Calculated properties

At the PET-OMAD-S (machine-learned potential) level, BaMgAsBr (P4/nmm) (+2% biaxial strain in the (110) plane, other dimensions held) shows a lowest ω_opt(Γ) (< 0 if imaginary) of 29.76 1/cm.

According to r2SCAN, ScCuSn (P63mc) has a V_zz at the Sc nucleus of -0.85 ×10²¹ V/m², an asymmetry parameter η of the Sc EFG tensor of 0.00, an unsigned quadrupole coupling constant (QCC) of Sc of 4.50 MHz, a highest zero-field quadrupole resonance frequency of the Sc nuclei of 0.964 MHz, a V_zz at the Cu nucleus of -0.35 ×10²¹ V/m² and an asymmetry parameter η of the Cu EFG tensor of 0.00.